| Formula | Symmetry | Functional | Remark | Magnetic moment [μB per formula unit] |
|---|---|---|---|---|
| tetragonal Ag₂WS₄ (silver tungsten sulfide) | I4̄2m | HSEsol | - | 0.00 |
| Sn5Se4S | R3m | r2SCAN+rVV10 | - | 0.00 |
| orthorhombic Al₆CuPtNi₂Co₂ | Pmm2 | PBEsol | another spin order may be lower | 0.90 |
| trigonal Ru₃Fe₂Si | P3̄m1 | r2SCAN | - | 0.00 |